First-principles data

orthorhombic CaMgAg(201) [Pnma] | r2SCAN+rVV10 | work function: 3.32 eV
trigonal LaScNi2Ga2(11-20) [P-3m1], 8.5 Å film | DFT-HSE06 | work function: 3.62 eV
rhombohedral Ni3InSn(0001) [R-3m], no spin | DFT-r2SCAN | work function: 4.41 eV
monoclinic La2Ir2Ga(11-1) [C2/c] | DFT-r2SCAN | work function: 2.91 eV
cubic PaOs3B(111) [Pm-3m] | DFT-r2SCAN | work function: 4.74 eV
W2CoB2 [Immm], (121) surface, no spin | DFT-r2SCAN | work function: 4.68 eV
beta-zirconium monosilicide(100), 11.2 Å film | DFT-PBEsol | work function: 3.99 eV
tetragonal CoMn4N5(310) [I4/m] | DFT-r2SCAN | work function: 3.63 eV